Calculated properties

| Crystal | Space group | Theory | Result |
|---|---|---|---|
| monoclinic MnPdRhSe$_4$ | No. 8 | DFT (r2SCAN) | energy above the convex hull 85 meV per atom; cohesive energy of the solid 3.79 eV per atom; density of states at the Fermi energy 0.31 per eV per atom; bare Sommerfeld coefficient 5.11 mJ/(mol K²); crystallographic density D$_x$ 6.90 g/cc |
| hexagonal Sc$_6$CuSb$_2$ | No. 189 | DFT (r2SCAN) | energy above the convex hull 22 meV per atom; cohesive energy of the solid 4.33 eV per atom; density of states at the Fermi energy 0.67 per eV per atom; bare Sommerfeld coefficient 14.22 mJ/(mol K²); crystallographic density D$_x$ 4.76 g/cc; formation enthalpy with spin-orbit coupling -0.645 eV per atom |
| trigonal SnSb$_{11}$ | No. 156 | r2SCAN+rVV10 | energy above the convex hull 6 meV per atom; cohesive energy of the solid 2.85 eV per atom; density of states at the Fermi energy 0.25 per eV per atom; bare Sommerfeld coefficient 7.1 mJ/(mol K²); crystallographic density D$_x$ 6.63 g/cc; formation enthalpy with spin-orbit coupling 0.005 eV per atom |
| tetragonal ScHfIr$_2$ | No. 123 | DFT (r2SCAN) | energy above the convex hull 30 meV per atom; cohesive energy of the solid 7.22 eV per atom; density of states at the Fermi energy 0.41 per eV per atom; bare Sommerfeld coefficient 3.88 mJ/(mol K²); crystallographic density D$_x$ 14.8 g/cc; formation enthalpy with spin-orbit coupling -1.049 eV per atom |
| Sc3Hf4 | P63/m | DFT (r2SCAN) | energy above the convex hull 15 meV per atom; cohesive energy of the solid 5.35 eV per atom; density of states at the Fermi energy 1.06 per eV per atom; bare Sommerfeld coefficient 17.50 mJ/(mol K²); crystallographic density D$_x$ 8.70 g/cc; formation enthalpy with spin-orbit coupling 0.008 eV per atom |
| rhombohedral Sc$_4$CoRh$_2$ | No. 166 | DFT (r2SCAN) | energy above the convex hull 74 meV per atom; cohesive energy of the solid 5.17 eV per atom; density of states at the Fermi energy 0.59 per eV per atom; bare Sommerfeld coefficient 9.66 mJ/(mol K²); crystallographic density D$_x$ 5.77 g/cc |
| orthorhombic V$_2$Zn$_2$Ga | No. 63 | DFT (r2SCAN) | energy above the convex hull 53 meV per atom; cohesive energy of the solid 3.17 eV per atom; density of states at the Fermi energy 0.38 per eV per atom; bare Sommerfeld coefficient 4.50 mJ/(mol K²); crystallographic density D$_x$ 7.10 g/cc |
| monoclinic Hf$_2$Ga$_2$Al | No. 12 | DFT (r2SCAN) | energy above the convex hull 32 meV per atom; cohesive energy of the solid 4.93 eV per atom; density of states at the Fermi energy 0.40 per eV per atom; bare Sommerfeld coefficient 4.70 mJ/(mol K²); crystallographic density D$_x$ 9.82 g/cc; formation enthalpy with spin-orbit coupling -0.535 eV per atom |
| tetragonal LaMgZr$_2$ | No. 99 | DFT (r2SCAN) | energy above the convex hull 109 meV per atom; cohesive energy of the solid 4.21 eV per atom; density of states at the Fermi energy 1.11 per eV per atom; bare Sommerfeld coefficient 10.44 mJ/(mol K²); crystallographic density D$_x$ 5.45 g/cc |
| tetragonal AlCrSnO$_6$ | No. 102 | r2SCAN+U | energy above the convex hull 117 meV per atom; density of states at the Fermi energy 0.06 per eV per atom; bare Sommerfeld coefficient 1.26 mJ/(mol K²); crystallographic density D$_x$ 5.39 g/cc; formation enthalpy with spin-orbit coupling -2.176 eV per atom |
| YMg4Zn | Pmma | DFT (r2SCAN) | energy above the convex hull 50 meV per atom; cohesive energy of the solid 2.19 eV per atom; density of states at the Fermi energy 0.40 per eV per atom; bare Sommerfeld coefficient 5.70 mJ/(mol K²); crystallographic density D$_x$ 3.06 g/cc |
| monoclinic TiNbSe$_4$ | No. 10 | r2SCAN+rVV10 | energy above the convex hull 28 meV per atom; cohesive energy of the solid 4.88 eV per atom; density of states at the Fermi energy 0.42 per eV per atom; bare Sommerfeld coefficient 5.94 mJ/(mol K²); crystallographic density D$_x$ 5.73 g/cc |
| Y2AuSb4 | P-4m2 | r2SCAN+rVV10 | energy above the convex hull 40 meV per atom; cohesive energy of the solid 4.19 eV per atom; density of states at the Fermi energy 0.38 per eV per atom; bare Sommerfeld coefficient 6.30 mJ/(mol K²); crystallographic density D$_x$ 7.80 g/cc; formation enthalpy with spin-orbit coupling -0.818 eV per atom |
| orthorhombic La$_2$AgAl | No. 25 | DFT (r2SCAN) | energy above the convex hull 47 meV per atom; cohesive energy of the solid 3.90 eV per atom; density of states at the Fermi energy 0.80 per eV per atom; bare Sommerfeld coefficient 7.56 mJ/(mol K²); crystallographic density D$_x$ 6.42 g/cc |
| tetragonal YMnRuGe$_2$ | No. 119 | DFT (r2SCAN) | energy above the convex hull 0.0 meV per atom; cohesive energy of the solid 4.96 eV per atom; density of states at the Fermi energy 0.30 per eV per atom; bare Sommerfeld coefficient 3.50 mJ/(mol K²); crystallographic density D$_x$ 7.45 g/cc |
| Mg4Pt2Au | R-3m | DFT (r2SCAN) | energy above the convex hull 29 meV per atom; cohesive energy of the solid 3.82 eV per atom; density of states at the Fermi energy 0.36 per eV per atom; bare Sommerfeld coefficient 5.88 mJ/(mol K²); crystallographic density D$_x$ 9.08 g/cc; formation enthalpy with spin-orbit coupling -0.708 eV per atom |